{"compound": "Cs3Gd(PO4)2", "space_group": "P21", "system": "155Gd Mössbauer spectrum", "method": "r²SCAN", "mean isomer shift against a source in SmPd3 [mm/s]": 0.54}